DFT results

Na3LiH4 (Pm-3m) was studied in GGA-PBEsol, where its volume of the unit cell equals 99.69 Å³ and its number of formula units Z equals 1.
Within rev-vdW-DF2, LaPtSn (P-6m2) is found to have a unit-cell volume of 73.71 Å³ and a number of formula units Z of 1.